Computed values

Within DFT (r2SCAN), SrNiZnAl2 (I4mm) (on the lattice of SrPtZnAl2) is found to have a lowest optical phonon at the zone centre (negative if imaginary) of 111.8 cm⁻¹.
Within DFT (PBEsol), BeMg$_{4}$Se$_{3}$Te$_{2}$ (Imm2, no. 44) is found to have a lowest optical phonon at the zone centre (negative if imaginary) of 32.89 cm⁻¹, a mean electronic relative permittivity of 5.520 and a long-wavelength refractive index (mean over directions) of 2.349.
Within PET-OMat-S (machine-learned potential), W$_{2}$Fe$_{3}$P (P6$_{3}$/mmc, no. 194) is found to have a lowest optical phonon at the zone centre (negative if imaginary) of 79.93 cm⁻¹.
Within MACE-MPA-0 (machine-learned potential), Na$_{2}$BaSnBr$_{6}$ (R3, no. 146) is found to have a lowest optical phonon at the zone centre (negative if imaginary) of 44.84 cm⁻¹.
Rh$_{2}$AgZn$_{3}$ (P4/mmm, no. 123) was studied in hybrid DFT (HSE06), where its lowest optical phonon at the zone centre (negative if imaginary) equals 92.15 cm⁻¹.
Within PET-OMat-S (machine-learned potential), Ru$_{4}$Ni$_{5}$Pt (Amm2, no. 38) is found to have a lowest optical phonon at the zone centre (negative if imaginary) of 96.67 cm⁻¹.
rhombohedral sulfur (at 0.5 GPa) was studied in vdW-DF3-opt1, where its lowest optical phonon at the zone centre (negative if imaginary) equals 114.5 cm⁻¹.
PtNi (R$\bar{3}$m, no. 166) (on the lattice of CuNi) was studied in DFT (PBEsol), where its lowest optical phonon at the zone centre (negative if imaginary) equals 171.3 cm⁻¹.
LiNbO3-type zinc metastannate (+4.5% uniaxial strain along [1-100]) was studied in DFT (PBEsol), where its lowest optical phonon at the zone centre (negative if imaginary) equals 104.4 cm⁻¹.
Mn5Ge (Cmmm) was studied in DFT (PBEsol) (remark: doubtful), where its lowest optical phonon at the zone centre (negative if imaginary) equals 183.4 cm⁻¹.
BaPt (P6$_{3}$/mmc, no. 194) was studied in HSE03, where its lowest optical phonon at the zone centre (negative if imaginary) equals 55.29 cm⁻¹.
Within DFT (r2SCAN), lime (calcium oxide) (-0.8% uniaxial strain along [110]) is found to have a lowest optical phonon at the zone centre (negative if imaginary) of 278.9 cm⁻¹, a mean electronic relative permittivity of 3.525 and a long-wavelength refractive index (mean over directions) of 1.877. Experiment gives unstrained CaO (Fm-3m) an electronic permittivity of 3.4 (from n squared). Experiment gives unstrained CaO (cubic, Fm-3m) a refractive index of 1.8396 (single crystal, at 589 nm, 298 K).